First-principles data

[DFT (r2SCAN)] CoPd3 (Pmm2, #25): energy above hull = 61 meV/atom, cohesive energy = 4.22 eV/atom, states at Fermi level = 0.94 per eV per atom, unenhanced Sommerfeld coefficient = 8.88 mJ/(mol K²), density = 10.99 g/cm³
[DFT (r2SCAN)] Ca4Pd3Au (Pmm2): energy above hull = 0.0 meV/atom, cohesive energy = 3.74 eV/atom, states at Fermi level = 0.35 per eV per atom, unenhanced Sommerfeld coefficient = 6.56 mJ/(mol K²), density = 5.92 g/cm³, formation energy with spin-orbit coupling = -0.728 eV/atom
[DFT (r2SCAN)] BaCu2Pt3 (P6/mmm, #191): energy above hull = 0.0 meV/atom, cohesive energy = 5.04 eV/atom, states at Fermi level = 0.40 per eV per atom, unenhanced Sommerfeld coefficient = 5.64 mJ/(mol K²), density = 13.04 g/cm³, formation energy with spin-orbit coupling = -0.539 eV/atom
[DFT (r2SCAN)] Mg8Cu2Al4Si7 (Pm): energy above hull = 135 meV/atom, cohesive energy = 3.30 eV/atom, states at Fermi level = 0.22 per eV per atom, unenhanced Sommerfeld coefficient = 11.1 mJ/(mol K²), density = 2.80 g/cm³
[DFT (r2SCAN)] Cu5InPt6 (P2/m, #10): energy above hull = 19 meV/atom, cohesive energy = 4.91 eV/atom, states at Fermi level = 0.41 per eV per atom, unenhanced Sommerfeld coefficient = 11.6 mJ/(mol K²), density = 15.71 g/cm³, formation energy with spin-orbit coupling = -0.228 eV/atom
[DFT (r2SCAN)] Al2Au6Zr (P-3m1, #164): energy above hull = 97 meV/atom, cohesive energy = 4.06 eV/atom, states at Fermi level = 0.42 per eV per atom, unenhanced Sommerfeld coefficient = 8.91 mJ/(mol K²), density = 13.74 g/cm³, formation energy with spin-orbit coupling = -0.366 eV/atom
[DFT (r2SCAN)] Pd5GeBi (P4/mmm): energy above hull = 0.0 meV/atom, cohesive energy = 4.18 eV/atom, states at Fermi level = 0.39 per eV per atom, unenhanced Sommerfeld coefficient = 6.44 mJ/(mol K²), density = 11.47 g/cm³, formation energy with spin-orbit coupling = -0.335 eV/atom
[DFT (r2SCAN)] D019 Cd3Mg: energy above hull = 0.0 meV/atom, cohesive energy = 1.29 eV/atom, states at Fermi level = 0.28 per eV per atom, unenhanced Sommerfeld coefficient = 2.60 mJ/(mol K²), density = 7.14 g/cm³